Q: What does GGA-PBE give for rock-salt YN?
A: The unit cell volume (8 atoms) is 118.0 Å³.